Simulation summary

Compound, Symmetry, Theory, Result
C2H8AgClN2O4, No. 14, r2SCAN+rVV10, energy above the convex hull 617 meV per atom; cohesive energy 3.54 eV per atom; D_calc 2.73 g/cm³
CuAg2TlF8, No. 82, r2SCAN meta-GGA, energy above the convex hull 72 meV per atom; cohesive energy 3.16 eV per atom; D_calc 6.64 g/cm³; formation energy with SOC -1.585 eV per atom
K3Yb(PO4)2, C2/m, r2SCAN meta-GGA, energy above the convex hull 6 meV per atom; cohesive energy 5.16 eV per atom; D_calc 3.86 g/cm³; formation energy with SOC -2.736 eV per atom
AuK5O2Te, No. 123, r2SCAN+rVV10, energy above the convex hull 0.0 meV per atom; cohesive energy 3.06 eV per atom; D_calc 3.50 g/cm³; formation energy with SOC -1.211 eV per atom
PuTl2O2Cl4, No. 12, r2SCAN+rVV10, energy above the convex hull 76 meV per atom; cohesive energy 3.99 eV per atom; D_calc 6.20 g/cm³; formation energy with SOC -1.825 eV per atom
AuNa2KO2, No. 58, r2SCAN meta-GGA, energy above the convex hull 0.0 meV per atom; cohesive energy 3.23 eV per atom; D_calc 4.86 g/cm³; formation energy with SOC -1.211 eV per atom
Pb2Bi2Se2S3, P-3m1, r2SCAN+rVV10, energy above the convex hull 4 meV per atom; cohesive energy 3.43 eV per atom; D_calc 7.36 g/cm³; formation energy with SOC -0.433 eV per atom
Sr5La6Nb4O24, C2/c, r2SCAN meta-GGA, energy above the convex hull 3 meV per atom; cohesive energy 6.64 eV per atom; D_calc 6.00 g/cm³
Zn2IBr3, No. 25, r2SCAN+rVV10, energy above the convex hull 12 meV per atom; cohesive energy 2.46 eV per atom; D_calc 4.60 g/cm³; formation energy with SOC -0.908 eV per atom
RuTlKO4, No. 2, r2SCAN+rVV10, energy above the convex hull 52 meV per atom; cohesive energy 4.28 eV per atom; D_calc 5.88 g/cm³; formation energy with SOC -1.204 eV per atom
Rh2PbTl2O6, No. 12, r2SCAN meta-GGA, energy above the convex hull 53 meV per atom; cohesive energy 4.08 eV per atom; D_calc 8.95 g/cm³; formation energy with SOC -0.852 eV per atom
NbNaCs2F6, No. 225, r2SCAN meta-GGA, energy above the convex hull 17 meV per atom; cohesive energy 4.49 eV per atom; D_calc 4.70 g/cm³